formula	space group	method	remark	result
BCLi	P63/mmc, hexagonal	HSE06	-	net magnetic moment per f.u. 0.00 μB
LaSb3O9	Cmcm	r2SCAN	-	magnetic moment per formula unit 0.00 μB
Ni4Pd2Pt	R3m, rhombohedral	PBEsol	another spin order may be lower	total magnetic moment 3.79 μB per formula unit
Al2Cs26P6Te7	P-3, trigonal	r2SCAN	-	total spin moment per formula unit 0.00 μB
Ba6HORb2Sb5	I4/mcm, tetragonal	r2SCAN	-	total spin moment per formula unit 0.00 μB
CFeMo	Pna21, orthorhombic	r2SCAN	-	net magnetic moment 0.00 μB per formula unit
GdPdGe	P-62m	MVS	another spin order may be lower	total magnetic moment 7.19 μB per formula unit
Cu2FeNbS4	P-42m, tetragonal	PBE	-	magnetic moment 0.00 μB/formula unit